With GFN1-xTB (tight binding), we obtain for InGa2P3 (space group P63mc) a volume of the conventional unit cell (Z = 2) of 281.6 Å³.

Calculations on Ba2LaNbO6 (space group C2/m) with PBE yield a volume of the conventional unit cell of 330.1 Å³ and a number of formula units Z of 2.